When In4BNP4 (R3m) is calculated with MACE-MPA-0 (machine-learned potential), the stiffness matrix element C44 is 22.02 GPa, the polycrystalline Poisson's ratio ν (Hill average) is 0.348, the H_V (empirical estimate) is 3.922 GPa, the aggregate compressional wave velocity V_P is 4.835 km/s, the aggregate shear-wave velocity V_S is 2.337 km/s and the Debye temperature from elastic constants is 282.4 K.

We ran DFT-r2SCAN on YAgCuIn (F-43m) and found that its stiffness matrix element C44 is 38.41 GPa, its polycrystalline Poisson's ratio ν (Hill average) is 0.349, its aggregate compressional wave velocity V_P is 4.043 km/s, its aggregate shear-wave velocity V_S is 1.946 km/s and its Debye temperature from elastic constants is 241.7 K.

We ran DFT-PBEsol on OsPdAs (F-43m) and found that its stiffness matrix element C44 is 68.75 GPa, its polycrystalline Poisson's ratio ν (Hill average) is 0.333, its aggregate compressional wave velocity V_P is 5.032 km/s, its aggregate shear-wave velocity V_S is 2.518 km/s and its Debye temperature from elastic constants is 335.7 K.

When KLiAgVTe4 (I-4) is calculated with DFT-PBEsol, the stiffness matrix element C44 is 3.18 GPa, the polycrystalline Poisson's ratio ν (Hill average) is 0.397, the aggregate compressional wave velocity V_P is 2.418 km/s, the aggregate shear-wave velocity V_S is 0.999 km/s and the Debye temperature from elastic constants is 106.9 K.

When Co3Zn4 (R-3m) is calculated with SevenNet-l3i5 (machine-learned potential) (remark: doubtful: the cells may differ in a second way, such as a distortion that only some of them made, so their differences needn't come from the stated change), the stiffness matrix element C44 is 22.05 GPa.

When Hf4ZnGaN2 (P-6m2) is calculated with SevenNet-0 (machine-learned potential), the stiffness matrix element C44 is 53.69 GPa, the polycrystalline Poisson's ratio ν (Hill average) is 0.325, the aggregate compressional wave velocity V_P is 4.275 km/s, the aggregate shear-wave velocity V_S is 2.178 km/s and the Debye temperature from elastic constants is 290.2 K.

When ZrNbMoIr (F-43m) is calculated with DFT-HSE06, the stiffness matrix element C44 is 87.09 GPa, the polycrystalline Poisson's ratio ν (Hill average) is 0.291, the aggregate compressional wave velocity V_P is 5.707 km/s, the aggregate shear-wave velocity V_S is 3.098 km/s and the Debye temperature from elastic constants is 401.4 K.

We ran PET-MAD-S 1.6 (machine-learned potential) on Pt2CuAl (I4/mmm) and found that its stiffness matrix element C44 is 90.79 GPa, its polycrystalline Poisson's ratio ν (Hill average) is 0.322, its aggregate compressional wave velocity V_P is 4.522 km/s, its aggregate shear-wave velocity V_S is 2.318 km/s and its Debye temperature from elastic constants is 322.1 K.